Formula	Symmetry	System	measured	Theory	Remark	Result
Ba2O8Si3	P2_1/c	T/K = 300	-	r²SCAN	-	phonon frequency at 50% of cumulative κ_lat (grain size 100 nm) 58 cm-1; phonon frequency at 90% of cumulative κ_lat (grain size 100 nm) 509 cm-1
In2Se4Sr	Fddd	selenium vacancy (VSe), 32h site at (0.0, 0.09, 0.5)	-	r2SCAN+rVV10 with HSE06 band edges	further charges may be stable	zero-phonon line (ZPL) for hole capture at q = +1 1.40 eV; Franck–Condon relaxation energy on hole trapping by the +1 charge state 1.23 eV; mean energy of the phonons coupled to hole capture by a centre of charge +1 9 meV; lower bound on the HR factor for hole capture at charge +1 131.6; classical activation energy for non-radiative capture of a hole by the defect with charge +1 0.01 eV
AlCCrMn2	P4/mmm	-	-	r²SCAN	-	orbital-resolved DOS at EF for Cr 3d (eV⁻¹ per Cr atom) 0.86; orbital-resolved DOS at EF for Mn 3d (eV⁻¹ per Mn atom) 0.41; orbital-resolved DOS at EF for Al 3p (eV⁻¹ per Al atom) 0.14; orbital-resolved DOS at EF for C 2p (eV⁻¹ per C atom) 0.081
Nb2TaTi	Pmmm	-	-	GGA-PBEsol	-	formation energy from the elements 0.03 eV/atom
GeIn4S3	I4/mmm	-	-	GGA-PBEsol	-	lowest zone-center optical phonon frequency (negative if imaginary) 48.94 cm-1
AlFe5Si4	P2_12_12_1	double counting: fixed, bands: r2scan, kelvin: 600	-	r2SCAN+DMFT at 600 K with a fixed double counting	-	smaller of the magnetic-ion shares of the valence and conduction band edge states in DMFT, taken as 0 when no gap exists or a wide band sets it 0.00 %; DMFT lasting moment m averaged over the Fe sites 0.25 Bohr magnetons
InNi4	Immm	-	-	r²SCAN	-	formation energy from the elements 0.03 eV/atom
cubic titanium nitride (100)/cubic potassium selenide (110)	-	-	-	r2SCAN+rVV10 with HSE06 band edges	this method failed a lab check: a barrier's change between two metals on one substrate	electron injection barrier 0.373 eV; hole injection barrier 2.59 eV
GeSe4Sn3	Pm	-	-	r2SCAN+rVV10	-	conduction-band effective mass 10° off the bc-plane normal 0.21 mₑ; electron mass parallel to the b-axis 0.25 mₑ; me* (10° from [001]) 0.52 mₑ
AgS2ScSeSn	Cmcm	-	-	r²SCAN	-	closest Ag–S contact distance 2.44 angstrom; closest Sc–S contact distance 2.60 angstrom; closest Sc–Se contact distance 2.67 angstrom; closest Sn–Se contact distance 2.72 angstrom
Ba2RuZn4	I4/mmm	-	-	r²SCAN	-	elastic stiffness C11 78.6 GPa; elastic stiffness C12 29.9 GPa; elastic stiffness C13 18.1 GPa; elastic stiffness C33 55.4 GPa; elastic stiffness C44 5.2 GPa; elastic stiffness C66 14.1 GPa
ZnPd2Cu	Fm-3m	+1.6% biaxial strain in the (110) plane, other dimensions held	-	CHGNet 0.3.0 (machine-learned potential)	without LO-TO splitting	top zone-centre optical mode 149 cm-1
NiAs-type CoSb	-	-	-	r²SCAN	-	average QTAIM charge of Co -0.16 e; average QTAIM charge of Sb 0.16 e
Ga4MnPt3Y2	P-4m2	-	-	r²SCAN	-	average QTAIM charge of Y 1.82 e; average QTAIM charge of Mn 0.52 e; average QTAIM charge of Pt -1.63 e; average QTAIM charge of Ga 0.18 e
CrZrSbO6	P42nm	-	-	r2SCAN+U	-	energy separation to the next valence band of the same spin 0.00 eV
BaKSb	F-43m	-	-	HSE	-	lattice parameter along the a axis 8.243 angstrom; mass per unit volume 3.536 g cm⁻³; mean nearest-neighbour (NN) spacing 3.569 angstrom; shortest interatomic distance 3.569 angstrom
KIrTe2	P-3m1	-	-	HSE	-	effective mass of electrons 0.29 mₑ
RbInTe2	I4/mcm	-	-	r²SCAN	-	bulk modulus B0 18 GPa
MgSe2TeZn2	Imm2	gold dopant on a magnesium site (AuMg), 1 out of 5	-	r²SCAN	-	total spin moment per cell 1 Bohr magnetons; largest local magnetic moment (spin contribution) 0.193 Bohr magnetons
C2NbTaW2	Pm	-	-	SevenNet-0 (machine-learned potential)	-	formation energy from the elements -0.36 eV/atom
BePo	P63mc	-	BePo (sphalerite, F-43m): density 7.3 g/cm³	r2SCAN+rVV10	-	mass per unit volume 7.25 g cm⁻³; decomposition energy (negative if stable) 6 meV per atom; cohesive energy of the solid 3.28 eV/atom
CdSe2Zn	P3m1	indium dopant on a cadmium site (InCd), at the defect's most favorable μ limit	-	r2SCAN+rVV10 with HSE06 band edges	-	defect formation energy of the +1 charge state for EF at the valence band edge -1.17 eV; defect formation energy of the 0 charge state for EF at the valence band edge 0.57 eV
La3Sc3Se8Y	R-3m	-	-	r2SCAN+rVV10	-	DOS at EF 0.43 per eV per atom
Ac(11-22)	P6_3/mmc	-	-	r²SCAN	-	work function Φ 2.74 eV